First-principles data

B2 Ba2 Ca1 O6 (R-3m)
functional: AM05
reciprocal of the direction-averaged inverse hole effective mass: 1.520 m₀

(001) Fe4 Ni3 O24 P6 surface (P-1), terminated by a half layer of O over FeO
functional: r2SCAN+U
perpendicular relaxation of the outermost oxygen atoms away from the slab's central plane: -0.06 Å

Ga1 N5 O14 (C2)
functional: r2SCAN+rVV10
electron occupation of the 2p subshell per oxygen atom: 4.3
occupied O 2p band centre relative to the VBM: -3.63 eV

Ba1 N2 O2 Si2 (Pbcn)
functional: DFT-r2SCAN
energy above the convex hull: 0.0 meV atom⁻¹
cohesive energy per atom: 6.09 eV/atom
crystallographic density D$_{x}$: 4.53 g/cm³

Ca3Pt3Cu (Cmcm)
functional: DFT-r2SCAN
⟨V$_{Bader}$⟩(Ca): 14.0 Å³
⟨V$_{Bader}$⟩(Pt): 29.8 Å³
⟨V$_{Bader}$⟩(Cu): 17.8 Å³

Cs2 Mn1 Sn1 Te4 (Fddd)
functional: r2SCAN + SOC
E$_{MCA}$: 0.035 meV per magnetic atom

Ag1 Cu1 F2 Se2 Sr2 (P-4m2)
functional: DFT-r2SCAN
theoretical band-gap energy: 1.5 eV

orthorhombic CaHfO3 (Pnma)
functional: DFT-r2SCAN
atomization energy per atom with SOC: 6.98 eV/atom

Ca1 Sn2 Y1 (Amm2)
functional: DFT-PBEsol
lowest ω$_{opt}$(Γ) (< 0 if imaginary): 52.57 cm⁻¹
total EPC strength λ: 0.443
average distance an electron travels between collisions at 300 K: 5.474 nm

(100) half-Heusler HfCoBi surface, no spin
functional: DFT-r2SCAN
surface formation energy: 1.8 J/m^2

Pd1 Te2 Y3 (C2/m)
functional: r2SCAN+rVV10
elastic constant C$_{44}$: 34.3 GPa
elastic constant C$_{55}$: 37.7 GPa
elastic constant C$_{66}$: 29.5 GPa
elastic constant C$_{15}$: -15.3 GPa
elastic constant C$_{25}$: 13.3 GPa
elastic constant C$_{35}$: -1.8 GPa

Fe7 Sn8 (P2/m)
functional: DFT-r2SCAN
formation enthalpy: 0.1 eV/atom

SiO$_{2}$/Si(111) abrupt interface with As substituted for Si, 1.95×10¹⁴ per cm²
functional: DFT-r2SCAN
remark: an idealized interface; this method failed its lab check
ΔE$_{seg}$ (bulk Si → interface): -0.12 eV

In2 Mg1 Sr3 (Cmmm)
functional: DFT-r2SCAN
CIE 1976 lightness: 82
color coordinate a*: -1
color parameter b*: 0.00
C*: 1

Ti5Ga3 (I4/mcm), (101) surface, 6.6 Å film
functional: DFT-r2SCAN
surface formation energy: 1.9 J/m^2

N2 Ti1 Y1 (C2/m)
functional: DFT-PBEsol
D(E) averaged from about 0.4 eV below to about 0.4 eV above E$_{F}$: 0.322 states/eV per atom

Cr1 Pt3 (I4/mmm), spins ferromagnetic
functional: DFT-r2SCAN
remark: doubtful: it includes the strain energy of another functional's geometry
formation enthalpy: -0.3 eV/atom

Ir1 Pt2 Rh5 (I4/mmm)
functional: DFT-r2SCAN
abs. cross section per particle volume (small sphere in water, 400–700 nm): 6.9 μm²/μm³
abs. cross section per particle volume (small sphere in water, 700–1350 nm): 1.4 μm²/μm³

Pt2 Rh1 Zn1 (Cmmm)
functional: DFT-r2SCAN
electron occupation of the 4d subshell per rhodium atom: 8.3
Rh 4d-band center vs. E$_{F}$ (occupied states): -2.66 eV
electron occupation of the 5d subshell per platinum atom: 9.0
Pt 5d-band center vs. E$_{F}$ (occupied states): -3.58 eV
electron occupation of the 3d subshell per zinc atom: 10
Zn 3d-band center vs. E$_{F}$ (occupied states): -7.35 eV

Ba1 Bi1 Hg1 (P6$_{3}$/mmc)
functional: MACE-MPA-0 (machine-learned potential)
bulk modulus K: 25 GPa

pyrochlore KOs$_{2}$O$_{6}$
functional: DFT-r2SCAN
crystallographic density D$_{x}$: 6.67 g/cm³
decomposition energy (negative if stable): 21 meV atom⁻¹
cohesive energy per atom: 5.11 eV/atom
density of states at the Fermi energy: 0.25 per eV per atom

C1 Si3 (C2/m), -0.75% biaxial strain in the (001) plane
functional: r2SCAN-L
D(E) averaged from about 0.2 eV below to about 0.2 eV above E$_{F}$: 0.242 states/eV per atom

CaAl2As2 (R-3m)
functional: DFT-HSE06
average volume per atom: 23 Å3/atom

Li3 Pd4 Sb1 (I4/mmm)
functional: DFT-r2SCAN
ε$_{2}$ at 0.5 eV excluding the intraband (Drude) term: 40
ε$_{2}$ at 0.75 eV excluding the intraband (Drude) term: 41
ε$_{2}$ at 1 eV excluding the intraband (Drude) term: 27
ε$_{2}$ at 1.25 eV excluding the intraband (Drude) term: 18
ε$_{2}$ at 1.5 eV excluding the intraband (Drude) term: 17
ε$_{2}$ at 2 eV excluding the intraband (Drude) term: 14

Dy2 O1 S2 (P2$_{1}$/c), point defect S$_\text{i}$, in the growth that favours it most
functional: r2SCAN with HSE06 band edges
remark: further charges may be stable
formation energy at the VBM for charge state +2: 0.50 eV
formation energy at the VBM for charge state +1: 1.06 eV
formation energy at the VBM for charge state 0: 1.46 eV
formation energy at the VBM for charge state -1: 4.15 eV
formation energy at the VBM for charge state -2: 6.56 eV

Au1 Nb6 Pd1 (Cmmm)
functional: DFT-r2SCAN
mean net atomic charge of Nb from Bader analysis: 0.48 e
mean net atomic charge of Pd from Bader analysis: -1.30 e
mean net atomic charge of Au from Bader analysis: -1.58 e

Sc2RuZn3 (R-3m), (01-12) surface, ending in half a plane of Zn over Sc
functional: DFT-r2SCAN
surface formation energy: 1.6 J/m^2

CrSiTe4 (C2/m)
functional: r2SCAN+rVV10
formation enthalpy: -0.2 eV/atom

h-WO$_{3}$ (P6/mmm)
functional: DFT-r2SCAN
EFG V$_{zz}$ (W): -9.04 ×10²¹ V/m²
(V$_{xx}$ − V$_{yy}$)/V$_{zz}$ at the W site: 0.97

Na2Sb2(C2O4)F6 (C2/c), electrons
functional: r2SCAN + SOC
remark: The electrons are so heavy that they may hop rather than move in bands, which the calculation assumes
Seebeck coefficient α for a doping density of 1e+18/cm³ at 300 K: -699 uV/K
Seebeck coefficient α for a doping density of 1e+19/cm³ at 300 K: -500 uV/K
Seebeck coefficient α for a doping density of 1e+20/cm³ at 300 K: -302 uV/K
Seebeck coefficient α for a doping density of 1e+21/cm³ at 300 K: -105 uV/K

Mg3 O2 Se1 (P4/mmm)
functional: r2SCAN+rVV10
crystallographic density D$_{x}$: 3.78 g/cm³
decomposition energy (negative if stable): 59 meV atom⁻¹
cohesive energy per atom: 4.76 eV/atom

HgCd2Te2Se (Cmc21)
functional: r2SCAN+rVV10
band-gap shift per unit pressure: 56.7 meV/GPa
theoretical band-gap deformation potential dE_g/d ln V: -2.58 eV
theoretical derivative of the smallest direct gap with respect to ln V: -2.58 eV
bulk modulus: 45.4 GPa